ZnCoO$_2$ [Pna2$_1$] | r2SCAN+U | rigidity modulus 38 GPa | Young's modulus 106 GPa
CuAl$_2$AsS$_2$ [I$\bar{4}$m2] | HSE06 hybrid DFT | formation energy -0.8 eV per atom
tetragonal SnO(001) covered by rhombohedral RbDyS$_2$(11$\bar{2}$0) | r2SCAN+rVV10 with HSE06 band edges (remark: 4f levels left out) | VBM of the film relative to the substrate -1.18 eV | CBM of the film relative to the substrate 1.72 eV
TiPd3Au4 [Immm] | r2SCAN meta-GGA | real part of the dielectric constant at a wavelength of 633 nm -11 | Im(ε) at 633 nm 38
Si/SiGe (Ge fraction 0.21875) on a (001) Ge substrate | HSE06 + SOC | CBM of the second layer relative to the first layer 0.181 eV | VBM of the first layer relative to the second layer -0.111 eV | calculated E$_g$(first layer) 0.469 eV | calculated E$_g$(second layer) 0.539 eV
ScV$_4$Ru$_5$ [P4/mmm] | r2SCAN meta-GGA | volume scaling exponent of the magnetic moment 5.23 | bulk modulus of elasticity 223 GPa
Sr$_2$MgGa$_2$ [P4/mbm] | r2SCAN meta-GGA | average volume per atom 29 A^3/atom
gadolinium orthogallate [Pnma] | r2SCAN meta-GGA | T$_N$ 4.9 K | mean-field ordering temperature 6.9 K | T$_{CW}$ -6.7 K | magnon bandwidth 0.55 meV | fastest spin-wave speed 0.17 km/s
AgSbF$_7$ [Pnma] | r2SCAN meta-GGA | modulus of the Ag atomic spin moment with SO coupling 0.44 Bohr magnetons
AgAlSe2 [P-4m2] | r2SCAN+rVV10 | average Ag Bader charge 0.34 e | average Al Bader charge 2.22 e | average Se Bader charge -1.28 e
KMnRhCl$_6$ [P312] | r2SCAN+U+rVV10 | average K Bader charge 0.88 e | average Mn Bader charge 1.45 e | average Rh Bader charge 1.04 e | average Cl Bader charge -0.56 e
beta-niobium oxyphosphate [P2$_1$/c] | r2SCAN meta-GGA | electron effective mass m$_e$* along the b direction 0.40 mₑ
AgPbAsS$_3$ [P2$_1$/c] | r2SCAN meta-GGA | average Ag Bader charge 0.43 e | average Pb Bader charge 1.11 e | average As Bader charge 0.80 e | average S Bader charge -0.78 e
Sr4Sc4In3Ga [I4mm] | DFT (PBEsol) | min. optical phonon freq. at Γ (imag. as negative) 58.15 1/cm
Mg$_2$Ni$_5$Si$_4$ [Fmmm] | r2SCAN meta-GGA | bandwidth of hyperbolic dispersion 0.00 eV | ⟨ε$_2$^inter⟩ (800–2500 nm) 37
Mo$_3$S$_4$Se$_2$ [Cm], under an applied pressure of 6 GPa | r2SCAN+D3(BJ) (remark: doubtful) | average electron effective mass 0.56 mₑ
ZnCrF$_6$ [R$\bar{3}$] | r2SCAN+U | elastic stiffness constant C$_{15}$ -4.0 GPa
BaAg$_2$In$_4$ [Cmmm] | r2SCAN meta-GGA | main component V$_{zz}$ of the EFG tensor at Ba 4.07 ×10²¹ V/m² | asymmetry parameter η of the Ba EFG tensor 0.06 | absolute value of the nuclear quadrupole coupling constant of barium 23.3 MHz | highest pure quadrupole resonance frequency of barium 11.6 MHz | main component V$_{zz}$ of the EFG tensor at Ag -3.54 ×10²¹ V/m² | asymmetry parameter η of the Ag EFG tensor 0.24
BaPdGa4 [Pmma] | r2SCAN meta-GGA | CIELAB lightness 81 | CIE a* -2 | CIE 1976 b* coordinate -3 | C* (CIELAB color) 4
LaCoGe [P4/nmm], -0.75% biaxial strain parallel to (001) | rVV10 | DOS within ~0.2 eV of E$_F$ 0.623 states/eV per atom | spin polarization ratio near the Fermi energy 23.05 % | maximum spin magnetic moment on a single atom 0.523 Bohr magnetons | MAE (positive for easy axis) -0.029 meV atom⁻¹ | MAE per unit volume (positive for easy-axis anisotropy) -0.219 MJ/m³ | m$_L$ (most magnetic element) 0.024 Bohr magnetons
Pd$_3$Pb$_2$As [Cmc2$_1$] | r2SCAN meta-GGA | unscreened Drude plasma energy 3.57 eV | minimum Drude plasma frequency over polarization directions 3.36 eV | position of the lowest plasmon resonance 11.56 eV | plasmonic figure of merit −ε′/ε″ at 633 nm 0.33 | solar absorptance of an opaque sample 36 % | luminous transmittance of a 10 nm thick film 23 %
karrooite (magnesium dititanate) [Cmcm] | r2SCAN meta-GGA | Fröhlich α (electrons) 3.51 | polaron binding energy for electrons 324 meV | α$_h$ 2.80 | binding energy of the hole polaron 261 meV | effective LO phonon energy ħω_LO 88 meV
defect stannite zinc gallium selenide | HSE06 hybrid DFT | formation energy -0.8 eV per atom
BaPd$_4$Pt [Cmmm] | r2SCAN meta-GGA | electron occupation of the 5p subshell per barium atom 6.0 | barycentre of the filled part of the Ba 5p band referenced to the Fermi energy -12.68 eV | electron occupation of the 4d subshell per palladium atom 9.4 | barycentre of the filled part of the Pd 4d band referenced to the Fermi energy -2.42 eV | electron occupation of the 5d subshell per platinum atom 9.1 | barycentre of the filled part of the Pt 5d band referenced to the Fermi energy -2.72 eV
ordered GaSb$_{0.75}$As$_{0.25}$ [I$\bar{4}$2m], V$_\text{Sb}$, 4d (0, 0.5, 0.25), growth limit minimizing the defect's ΔH$_f$ | r2SCAN+rVV10 with HSE06 band edges | charge-state +3 formation energy (E$_F$ at the VB maximum) 3.08 eV | charge-state +2 formation energy (E$_F$ at the VB maximum) 2.97 eV | charge-state +1 formation energy (E$_F$ at the VB maximum) 2.31 eV | charge-state -1 formation energy (E$_F$ at the VB maximum) 2.71 eV | charge-state -2 formation energy (E$_F$ at the VB maximum) 3.64 eV | charge-state -3 formation energy (E$_F$ at the VB maximum) 4.59 eV
SrCa2Zn2In2 [R-3m] | r2SCAN meta-GGA | electron occupation of the 3d subshell per zinc atom 10 | barycentre of the filled part of the Zn 3d band referenced to the Fermi energy -7.29 eV | electron occupation of the 5s subshell per indium atom 1.6 | barycentre of the filled part of the In 5s band referenced to the Fermi energy -5.52 eV | electron occupation of the 5p subshell per indium atom 3.8 | barycentre of the filled part of the In 5p band referenced to the Fermi energy -1.51 eV
InTi$_5$Te$_8$ [C2/m] | r2SCAN+rVV10 | electronic density of states N(E$_F$) with SO coupling 0.39 per eV per atom
LaCuIn [P$\bar{6}$2m] | r2SCAN meta-GGA | average volume per atom 24 A^3/atom
KScGeSe$_3$ [P2$_1$/m] | r2SCAN + SOC | spin-orbit-induced spin splitting in the valence band 0.00 meV | VB spin-splitting coefficient α 0.00 eV Å | spin splitting of the conduction band 0.00 meV | conduction-band spin-splitting coefficient α 0.00 eV Å
ordered Cd$_{0.8}$Hg$_{0.2}$O [I4/m] | HSE06 hybrid DFT | DOS within ~0.2 eV of E$_F$ 0.060 states/eV per atom
zirconium nitride [P$\bar{6}$2m] | DFT (PBEsol) | DOS within ~0.2 eV of E$_F$ 0.676 states/eV per atom
OsBr$_5$Cl [P$\bar{1}$] | r2SCAN+rVV10 | m$_e$* at 9° from c 1.1 mₑ | electron effective mass m* along a direction tilted 9° from the reciprocal axis b* 7.8 mₑ